Calculated properties

compound & symmetry & system & theory & result \\
\hline
rhombohedral Fe₁₅Ti₂Y₂ & No. 166 & - & DFT (r2SCAN) & Drude plasma energy ħΩ_p 3.00 eV; RMS Fermi velocity 3.29 ×10⁵ m/s; ρ0 × λ 21.4 ×10⁻¹⁶ Ω m²; min. plasma freq. 2.90 eV; highest plasma frequency ωp in any direction 3.18 eV; resistivity scaling figure of merit ρλ for the best axis 19.1 ×10⁻¹⁶ Ω m² \\
GaAl4P4As & R3m & - & revPBE0 & absorption edge at α = 10 μm⁻¹ 4.635 eV; R(589 nm) 21.53 %; refractive index at a wavelength of 589 nm 2.732; optical extinction coefficient at a wavelength of 589 nm 0.000; refractive index at a wavelength of 193 nm 3.049; optical extinction coefficient at a wavelength of 193 nm 3.585 \\
monoclinic RuNi₂Sr₆O₁₂ & No. 12 & - & r2SCAN+U & N(EF) 0.29 per eV per atom \\
rhombohedral Bi₆SeO₁₂ & No. 148 & calculated at 300 K & DFT (r2SCAN) & lattice thermal conductivity κL 1.6 W m-1 K-1; kL (no isotope scattering) 1.6 W m-1 K-1; κph with boundary scattering for 100 nm grains 1.4 W m-1 K-1; phonon thermal diffusivity 0.72 mm²/s; CV 2.29 MJ/(m³ K); heat-capacity-weighted anharmonic linewidth (% of frequency) 4.8 \\